First-principles data

Q: What does r2SCAN+rVV10 and r2SCAN give for Ga3AsTeSe2 (Cm)?
A: The C11 is 96.1 GPa, the C12 is 10.7 GPa, the C13 is 21.9 GPa, the C22 is 103 GPa, the C23 is 30.4 GPa and the C33 is 91.5 GPa.

Task: estimate the r2SCAN meta-GGA result for W.
Answer: C11 557 GPa, C12 204 GPa and C44 153 GPa
As measured, it has a C11 of 500 GPa (single crystal, 298 K), a C12 of 205.8 GPa (single crystal, 293 K, ultrasonic) and a C44 of 160.7 GPa (single crystal, 298 K).

Q: What does r2SCAN meta-GGA give for Ti3TaNb (C2/m)?
A: The C46 is -13.7 GPa.

Task: estimate the r2SCAN meta-GGA result for ordered Ta0.5Nb0.5Co (P21/m).
Answer: C11 344 GPa, C12 149 GPa, C13 134 GPa, C22 307 GPa, C23 171 GPa and C33 283 GPa

Q: What does r2SCAN meta-GGA give for CeHf3O8 (P-1)?
A: The C44 is 69.4 GPa, the C55 is 91.5 GPa, the C66 is 41.0 GPa, the C14 is 24.9 GPa, the C15 is -9.5 GPa and the C16 is -47.2 GPa.

Task: estimate the r2SCAN meta-GGA result for Rh2FeSn (I4/mmm).
Answer: C11 283 GPa, C12 147 GPa, C13 164 GPa, C33 288 GPa, C44 97.3 GPa and C66 114 GPa

Q: What does r2SCAN meta-GGA give for FeMo2Se4 (P-1)?
A: The C24 is -4.9 GPa, the C25 is 3.0 GPa, the C26 is -4.1 GPa, the C34 is -3.0 GPa, the C35 is -9.6 GPa and the C36 is 1.3 GPa.

Q: What does r2SCAN meta-GGA give for MgHfZr6 (P4/mmm)?
A: The C11 is 117 GPa, the C12 is 76.2 GPa, the C13 is 67.3 GPa, the C33 is 118 GPa, the C44 is 51.6 GPa and the C66 is 63.3 GPa.

Task: estimate the r2SCAN meta-GGA result for Sc2FeNiGa4 (Amm2).
Answer: C44 39.2 GPa, C55 75.6 GPa and C66 87.7 GPa

Q: What does r2SCAN+rVV10 give for Ba3S4I2 (C2/c)?
A: The C46 is -0.1 GPa.

Task: estimate the r2SCAN+U result for ZnMnO(AsO4) (Pnma).
Answer: C44 58.1 GPa, C55 28.3 GPa and C66 10.6 GPa

Task: estimate the r2SCAN+rVV10 result for AuRhTe4 (P2/m).
Answer: C46 12.0 GPa